DFT results

When CsScGeBr6 (P312) is calculated with r2SCAN+rVV10, the formation energy is -1.51 eV per atom.
We ran LDA on cubic Nb-Mo compound NbMo2 (Fd-3m) and found that its formation energy is 0.11 eV per atom.